TPSS predicts that NbMo (Pm-3m) (remark: doubtful: it includes the strain energy of another functional's geometry) has a formation energy of -0.13 eV/atom.